{"compound": "CaLaCuGe", "space_group": "#216", "method": "r2SCAN", "plasma frequency [eV]": 2.65, "rms Fermi velocity [×10⁵ m/s]": 4.97, "resistivity times mean free path [×10⁻¹⁶ Ω m²]": 38.1}